Simulation summary

[DFT (r2SCAN)] RuNiGaSi (space group Pmmm): unit-cell volume = 49.14 Å³, number of atoms in the cell = 4
[r2SCAN+D3(BJ)] PBr2 (space group No. 2): unit-cell volume = 186.0 Å³, number of formula units Z = 2
[DFT (r2SCAN)] VO2F (space group No. 9): unit-cell volume = 194.1 Å³, number of atoms in the cell = 16
[HSEsol] CaLaAgGa (space group No. 216): unit-cell volume (Z = 4) = 409.3 Å³, volume per atom = 25.58 Å³
[hybrid DFT (HSE06)] ZnBi2O4 (space group C2/m): unit-cell volume (14 atoms) = 213.5 Å³
[DFT (PBEsol)] MgSe2 (space group C2/m): unit-cell volume = 145.2 Å³, number of atoms in the cell = 6
[DFT (r2SCAN)] Au7Ag2 (space group No. 162): unit-cell volume = 157.3 Å³, number of atoms in the cell = 9
[r2SCAN+rVV10] InAlSe3 (space group No. 12): unit-cell volume (Z = 4) = 530.6 Å³
[DFT (PBEsol)] CdSiP2 chalcopyrite: unit-cell volume = 334.5 Å³, number of formula units Z = 4, volume per atom = 20.91 Å³
[SCAN] BaAsSi (space group No. 187): unit-cell volume = 83.22 Å³, number of atoms in the cell = 3, volume per atom = 27.74 Å³
[DFT (PBEsol)] Fr3CsBr4Cl4 (space group Amm2): unit-cell volume = 993.4 Å³, number of formula units Z = 2
[DFT (r2SCAN)] BaSr2Al2Si2 (space group No. 71): unit-cell volume = 409.9 Å³, number of formula units Z = 2